{"compound": "In2MnTeO8", "space_group": "Cmmm", "method": "PET-OMat-S (machine-learned potential)", "conventional cell volume (24 atoms) [Å³]": 295.0}
{"compound": "NbPt", "space_group": "P2/m", "method": "SevenNet-0 (machine-learned potential)", "unit cell volume (Z = 3) [Å³]": 100.1}
{"compound": "La2NiAg", "space_group": "P21/m", "method": "DFT-r2SCAN", "volume of the conventional unit cell [Å³]": 207.3, "number of atoms in the cell": 8, "volume per atom [Å³]": 25.91}
{"compound": "Hf5Zr2C7", "space_group": "C2/m", "method": "DFT-PBEsol", "unit cell volume (28 atoms) [Å³]": 346.0}
{"compound": "Hf4ZnC2", "space_group": "Cmcm", "method": "DFT-r2SCAN", "unit cell volume [Å³]": 438.5, "number of atoms in the cell": 28}
{"compound": "pyrochlore yttrium iridate", "method": "DFT-r2SCAN", "volume of the conventional unit cell [Å³]": 1050, "number of formula units Z": 8, "volume per atom [Å³]": 11.93}
{"compound": "Sc3GaAl2N6", "space_group": "P-3m1", "method": "DFT-PBEsol", "volume of the conventional unit cell [Å³]": 119.3, "number of formula units Z": 1, "volume per atom [Å³]": 9.944}
{"compound": "NaK2TlBr4", "space_group": "Cmmm", "method": "DFT (LDA)", "cell volume (Z = 2) [Å³]": 495.6, "volume per atom [Å³]": 30.97}
{"compound": "Ba3Lu4O9", "space_group": "R32", "method": "DFT-HSE06", "unit cell volume (hexagonal axes, 48 atoms) [Å³]": 780.0, "volume per atom [Å³]": 16.25}
{"compound": "ZrSe2I2", "space_group": "C2/m", "method": "r2SCAN+rVV10", "unit cell volume [Å³]": 652.8, "number of atoms in the cell": 20, "volume per atom [Å³]": 32.64}
{"compound": "Pt2Pd2GeSi", "space_group": "Pmmm", "method": "DFT-PBEsol", "unit cell volume (6 atoms) [Å³]": 94.51}
{"compound": "Zn3S2Se", "space_group": "P3m1", "method": "DFT-r2SCAN", "unit cell volume (12 atoms) [Å³]": 247.2}
{"compound": "VCo2AlO6", "space_group": "R3", "method": "DFT-PBE", "remark": "doubtful", "unit cell volume (hexagonal axes) [Å³]": 277.9, "number of formula units Z": 3}
{"compound": "CsZnP", "space_group": "P-6m2", "method": "MS1", "volume of the conventional unit cell [Å³]": 85.94, "number of atoms in the cell": 3}
{"compound": "LiHf7N8", "space_group": "Fm-3m", "method": "DFT-r2SCAN", "cell volume [Å³]": 729.6, "number of formula units Z": 4}
{"compound": "Ti2NiPt5", "space_group": "Pmm2", "method": "DFT-r2SCAN", "volume of the unit cell (Z = 1) [Å³]": 116.6}
{"compound": "CsNaS", "space_group": "R-3m", "method": "vdW-DF", "volume of the conventional unit cell (hexagonal axes) [Å³]": 657.7, "number of atoms in the cell": 18}
{"compound": "wurtzite gallium(III) phosphide", "space_group": "P63mc", "method": "DFT-PBE", "unit-cell volume (4 atoms) [Å³]": 83.36}
{"compound": "AgCuIn2Te4", "space_group": "I-42m", "method": "PET-OMat-S (machine-learned potential)", "unit cell volume (Z = 2) [Å³]": 528.5}
{"compound": "Ca5SiAs2", "space_group": "Cmcm", "method": "DFT-r2SCAN", "volume of the conventional unit cell (32 atoms) [Å³]": 863.4}
{"compound": "TiIn3N4", "space_group": "Pm", "method": "r2SCAN-L", "unit cell volume [Å³]": 121.3, "number of formula units Z": 1, "volume per atom [Å³]": 15.17}
{"compound": "TaNbW2", "space_group": "P4/mmm", "method": "DFT-PBE", "volume of the conventional unit cell [Å³]": 67.98, "number of formula units Z": 1}
{"compound": "Sc2IrZn", "space_group": "Fm-3m", "method": "LAK", "volume of the unit cell [Å³]": 287.3, "number of formula units Z": 4}
{"compound": "MgPtTe", "space_group": "F-43m", "method": "DFT (LDA)", "unit-cell volume [Å³]": 246.3, "number of formula units Z": 4, "volume per atom [Å³]": 20.53}